First-principles data

Formula; Space group; Theory; Density [g/cm³]; Cohesive energy [eV/atom]; measured
CdIn2Te4 (cadmium indium telluride); R-3m; r2SCAN+rVV10; 5.80; 2.79; CdIn2Te4 (defect chalcopyrite, I-4): density = 5.9 g/cm³